Calculated properties

When hexagonal barium cobaltite is calculated with r²SCAN+rVV10 (remark: the magnetic order is undecided), the net moment per formula unit is 1.0 μB.
When Cu2O(SO4) [C2/c] is calculated with HSE06, the net magnetic moment is 0.00 μB/formula unit.
We ran r2SCAN on orthorhombic V5Ir2Pt4 [Pbam] and found that its magnetic moment per formula unit is 0.00 μB.
When orthorhombic EuCuScS3 [Cmcm] is calculated with r²SCAN+rVV10 (remark: the magnetic order is undecided), the magnetic moment is 0.00 μB per formula unit.
When tetragonal TiAu2 [I4/mmm] is calculated with r2SCAN (remark: other calculations of this phase find no net moment), the net magnetic moment is 0.55 μB per formula unit.
We ran r2SCAN on rhombohedral Mg2Pd5CdBi2 [R3m] and found that its total spin moment is 0.00 μB per formula unit.
We ran HSE06 on rhombohedral K4PtAu2 [R-3m] and found that its net moment is 0.00 μB/formula unit.
When monoclinic Cu4AuAl [C2/m] is calculated with r2SCAN, the net magnetic moment is 0.00 μB/formula unit.
When La8CoNi3O17 [C2] is calculated with PBE+U (remark: another spin order may be lower), the net moment per formula unit is 4.99 μB.
We ran PBEsol on monoclinic Co2Cu3 [C2/m] (remark: another spin order may be lower) and found that its magnetic moment is 2.89 μB per formula unit.
We ran vdW-DF2 on FeV2TeSe5 [Cm] (remark: another spin order may be lower) and found that its magnetic moment per formula unit is 2.02 μB.
We ran r²SCAN+rVV10 on LiBiO3 [Pccn] and found that its magnetic moment is 0.00 μB per formula unit.
When Ba2ZnH6 [C2] is calculated with r2SCAN, the net moment is 0.00 μB/formula unit.
When stannite Cu2MnSnSe4 [I-42m] is calculated with RPBE (remark: other calculations of this phase find no net moment), the magnetic moment is 4.83 μB/formula unit.
When monoclinic MgZn3Cr8O16 [Cm] is calculated with r2SCAN, the total magnetic moment is 0.00 μB/formula unit.
We ran r²SCAN+rVV10 on trigonal CeGdSi2I2 [P3m1] and found that its magnetic moment is 0.00 μB/formula unit.
When NaCo2ScO6 [Pmc21] is calculated with r2SCAN, the total magnetic moment is 2.0 μB/formula unit.
We ran r2SCAN on orthorhombic scandium monosilicide (ScSi) [Pmma] and found that its total spin moment per formula unit is 0.00 μB.
When OH3Br [R3m] is calculated with PBE, the total magnetic moment is 0.00 μB per formula unit.
We ran r2SCAN on Sb2RuFeO6 [C2/m] (remark: another spin order may be lower) and found that its magnetic moment is 5.96 μB/formula unit.
When Mn2CoNi [P4/mmm] is calculated with PBEsol, the total magnetic moment is 8.68 μB/formula unit.
When tetragonal PdSbO4 [I41md] is calculated with r2SCAN, the total magnetic moment per formula unit is 1.00 μB.
We ran r2SCAN on monoclinic Ti15OsS32 [Cm] and found that its net magnetic moment is 0.00 μB per formula unit.
When tetragonal Ti3Ni2In [P4/mmm] is calculated with r2SCAN, the net magnetic moment is 0.00 μB per formula unit.
We ran HSE06 on orthorhombic CaMg7O8 [Fmmm] and found that its magnetic moment is 0.00 μB/formula unit.
We ran r2SCAN on orthorhombic Sr4ZnSi3 [Amm2] (remark: the magnetic order is undecided) and found that its total spin moment is 0.45 μB/formula unit.
When hexagonal Ir3Zn [P63/mmc] is calculated with r2SCAN, the total spin moment per formula unit is 0.00 μB.
We ran r2SCAN on tetragonal ErCrCoSi2 [P4/mmm] (remark: 4f moments left out) and found that its total magnetic moment is 0.00 μB per formula unit.
When cubic Cs2AgMoF6 [Fm-3m] is calculated with r²SCAN+U, the total spin moment is 3.0 μB per formula unit.
When BaEuCu2Ga4 [Amm2] is calculated with PBEsol (remark: another spin order may be lower), the total magnetic moment per formula unit is 6.98 μ_B.
We ran r2SCAN on rhombohedral Mg4CdS5 [R3m] and found that its magnetic moment is 0.00 μB per formula unit.
When trigonal ScMn3Pb2 [P-3m1] is calculated with PBEsol+SOC (remark: not the ground state), the net magnetic moment is 6.21 μB per formula unit.